r2SCAN+rVV10 predicts that non-crystalline SiO₂-P₂O₅-Al₂O₃ (molar ratio 88.3:8.4:3.4) (remark: a learned potential made the glass; the cells have voids) has a mass density of 2.31 g cm⁻³.

DFT-r2SCAN gives tetragonal Ta₂Mn (space group #140) a ρ of 14.29 g cm⁻³, a mean nearest-neighbour distance of 2.605 Å, a cell parameter a of 6.179 Å, a lattice constant c of 5.075 Å and an average distance from Ta to its 15 nearest neighbors of 3.024 Å.

DFT-r2SCAN predicts that hexagonal GdNi₃ (space group #194) has a ρ of 9.70 g cm⁻³, a formation energy ΔEcp relative to the most competing phases of -3 meV atom⁻¹, an atomisation energy per atom of 4.82 eV/atom and a DOS at EF of 0.74 per eV per atom.

DFT-r2SCAN gives LaCo2As2 (space group P4/nmm) a ρ of 8.09 g cm⁻³.

DFT-r2SCAN predicts that trigonal ScB (scandium monoboride) (space group #156) has a ρ of 3.26 g cm⁻³, a formation energy ΔEcp relative to the most competing phases of 250 meV atom⁻¹, an atomisation energy per atom of 5.54 eV/atom and a DOS at EF of 0.45 per eV per atom.

r2SCAN+U predicts that triclinic CuMgSnVO₆ (space group #2) has a ρ of 5.05 g cm⁻³.

DFT-r2SCAN gives orthorhombic SrO₃ (space group #41) a ρ of 3.95 g cm⁻³, a formation energy ΔEcp relative to the most competing phases of 71 meV atom⁻¹ and an atomisation energy per atom of 4.09 eV/atom.

DFT-r2SCAN predicts that orthorhombic Pt₂ZnB (space group #74) has a ρ of 13.59 g cm⁻³, a mean nearest-neighbour distance of 2.180 Å, a cell parameter a of 5.629 Å, a unit-cell edge length b of 7.280 Å, a lattice constant c of 5.561 Å and a mean radius of the first coordination shell around the zinc site of 2.525 Å.

r2SCAN+rVV10 gives hexagonal Ba₃(BO₃)P (space group #194) a ρ of 4.73 g cm⁻³, a formation energy ΔEcp relative to the most competing phases of -35 meV atom⁻¹ and an atomisation energy per atom of 5.68 eV/atom.

DFT-r2SCAN predicts that C15 Laves phase BaPd2 (space group Fd-3m) has a ρ of 9.03 g cm⁻³, a formation energy ΔEcp relative to the most competing phases of -73 meV atom⁻¹, an atomisation energy per atom of 4.06 eV/atom and a DOS at EF of 0.19 per eV per atom.

DFT-r2SCAN predicts that hexagonal RuSi (ruthenium monosilicide) (space group #194) has a ρ of 7.581 g cm⁻³, a mean nearest-neighbour distance of 2.423 Å, a cell parameter a of 3.323 Å, a lattice constant c of 5.918 Å and a closest interatomic contact involving ruthenium of 2.423 Å. Measurements on RuSi (cubic) find a density of 8.3 g/cm³ (from unit cell size, the other of two cubic modifications, X-ray powder diffraction).

r2SCAN+rVV10 predicts that GeI2Br2 (space group C2/c) has a ρ of 4.24 g cm⁻³, a formation energy ΔEcp relative to the most competing phases of 8 meV atom⁻¹ and an atomisation energy per atom of 2.46 eV/atom.